MgAgAs-type LuNiSb (100) surface, ISPIN = 1; r²SCAN+rVV10; work function Φ: 3.42 eV
HfZr2N3 (110) surface [I4/mmm], film thickness 6.8 Å; GGA-PBEsol; work function Φ: 2.24 eV
hexagonal Laves phase ScOs2 (10-10) surface, film thickness 4.5 Å; GGA-PBEsol; work function Φ: 3.93 eV
bcc Fe (111) surface, film thickness 5.7 Å; GGA-PBEsol; work function Φ: 3.61 eV [experimental value: work function 4.3 eV (single crystal, (111) face)]